Calculated properties

compound & symmetry & case & theory & calculated band gap of the bands used, negative for an overlap [eV] \\
\hline
Au1 Cs1 Rb4 Sn4 & #82 & temperature: 300, doping: 20 & r2SCAN's bands with HSE06's correction to the gap (without spin-orbit coupling) & 1.23 \\